* Ba2SrTeO6 [R-3], at 300 K: DFT-r2SCAN median free path (heat carriers) 1.4 nm, median speed (heat carriers) 1.8 km/s, median lifetime (heat carriers) 0.89 ps
* BiAgSr3O6 [R-3c, rhombohedral], temperature: 300 K: DFT-r2SCAN median free path (heat carriers) 11 nm, median speed (heat carriers) 2.1 km/s, median lifetime (heat carriers) 3.6 ps
* CdBeSe2 [Cm], at 600 K: DFT-r2SCAN median free path (heat carriers) 48 nm, median speed (heat carriers) 2.1 km/s, median lifetime (heat carriers) 22 ps
* SnSi2O6 [C2/c, monoclinic], temperature: 300 K: DFT-r2SCAN median free path (heat carriers) 74 nm, median speed (heat carriers) 3.5 km/s, median lifetime (heat carriers) 19 ps
* pyrochlore Pt2Y2O7, temperature: 600 K: DFT-r2SCAN median free path (heat carriers) 80 nm, median speed (heat carriers) 3.3 km/s, median lifetime (heat carriers) 25 ps
* GaRbPH [P3m1, trigonal], temperature: 300 K: DFT-r2SCAN median free path (heat carriers) 12 nm, median speed (heat carriers) 2.2 km/s, median lifetime (heat carriers) 5.9 ps
* Mn3Ga2O8 [C2/m], at 600 K: r2SCAN+U median free path (heat carriers) 27 nm, median speed (heat carriers) 3.7 km/s, median lifetime (heat carriers) 5.8 ps
* WZrBaO6 [P-31c, trigonal], temperature: 300 K: DFT-r2SCAN median free path (heat carriers) 10 nm, median speed (heat carriers) 2.1 km/s, median lifetime (heat carriers) 5.0 ps
* LaPS [Pnma], at 300 K: DFT-r2SCAN median free path (heat carriers) 27 nm, median speed (heat carriers) 2.7 km/s, median lifetime (heat carriers) 11 ps
* SrInAlTe4 [P4/nbm], at 300 K: r2SCAN+rVV10 median free path (heat carriers) 30 nm, median speed (heat carriers) 1.6 km/s, median lifetime (heat carriers) 17 ps
* MnKP [P4/nmm, tetragonal], temperature: 300 K: DFT-r2SCAN median free path (heat carriers) 48 nm, median speed (heat carriers) 2.8 km/s, median lifetime (heat carriers) 16 ps
* β-molybdenum(VI) oxide [P2_1/c, monoclinic], temperature: 300 K: DFT-r2SCAN median free path (heat carriers) 6.3 nm, median speed (heat carriers) 3.0 km/s, median lifetime (heat carriers) 2.2 ps
* type-II clathrate germanium, temperature: 600 K: DFT-r2SCAN median free path (heat carriers) 310 nm, median speed (heat carriers) 2.9 km/s, median lifetime (heat carriers) 93 ps
* Sc3AuO6 [P-1, triclinic], temperature: 600 K: DFT-r2SCAN median free path (heat carriers) 15 nm, median speed (heat carriers) 3.4 km/s, median lifetime (heat carriers) 4.5 ps
* Bi2ErO4Cl [P4/mmm, tetragonal], temperature: 600 K: DFT-r2SCAN median free path (heat carriers) 11 nm, median speed (heat carriers) 2.2 km/s, median lifetime (heat carriers) 5.2 ps
* La2HfSe5 [Pnma], at 600 K: DFT-r2SCAN median free path (heat carriers) 7.1 nm, median speed (heat carriers) 1.9 km/s, median lifetime (heat carriers) 3.4 ps
* Sn2MnBa3O9 [P-3m1, trigonal], temperature: 600 K: r2SCAN+U median free path (heat carriers) 21 nm, median speed (heat carriers) 3.3 km/s, median lifetime (heat carriers) 5.7 ps
* CrB4 [Pnnm], at 600 K: DFT-r2SCAN median free path (heat carriers) 36 nm, median speed (heat carriers) 6.7 km/s, median lifetime (heat carriers) 4.9 ps
* ordered RuSb1.5P0.5 [Pm, monoclinic], temperature: 300 K: DFT-r2SCAN median free path (heat carriers) 62 nm, median speed (heat carriers) 2.6 km/s, median lifetime (heat carriers) 22 ps
* P2TeO7 [P-1, triclinic], temperature: 300 K: r2SCAN+rVV10 median free path (heat carriers) 8.8 nm, median speed (heat carriers) 2.4 km/s, median lifetime (heat carriers) 3.6 ps
* ordered inverse spinel manganese orthotitanate, temperature: 300 K: r2SCAN+U median free path (heat carriers) 96 nm, median speed (heat carriers) 3.6 km/s, median lifetime (heat carriers) 24 ps
* wurtzite ZnS [P63mc], at 300 K: DFT-r2SCAN median free path (heat carriers) 390 nm, median speed (heat carriers) 2.8 km/s, median lifetime (heat carriers) 120 ps
* BeGeN2 [Pna2_1, orthorhombic], temperature: 600 K: DFT-r2SCAN median free path (heat carriers) 82 nm, median speed (heat carriers) 4.8 km/s, median lifetime (heat carriers) 17 ps